First-principles data

Formula  Space group  Method  Result  experiment
beta-indium monochloride  Cmcm  r2SCAN+rVV10  density 3.92 g/cm³; energy above competing phases 69 meV/atom; cohesive energy 2.92 eV/atom  density = 4.18 g/cm³ (red, 298 K); InCl (P213): cohesive energy = 2.95 eV per atom
SrCuP  P6<sub>3</sub>/mmc  GGA-PBEsol  density 5.03 g/cm³; states at Fermi level 0.12 per eV per atom  -
ordered Cs<sub>0.75</sub>Na<sub>0.25</sub>F  Pm-3m  GGA-PBEsol  density 4.252 g/cm³; mean distance to the nearest neighbour 2.896 Å; lattice constant a 5.792 Å; mean distance from Cs to its 6 nearest neighbours 2.896 Å; mean distance from Na to its 6 nearest neighbours 2.896 Å  -
YZr<sub>5</sub>C<sub>2</sub>N  P3m1  rev-vdW-DF2  density 6.20 g/cm³; energy above competing phases 67 meV/atom; states at Fermi level 0.53 per eV per atom  -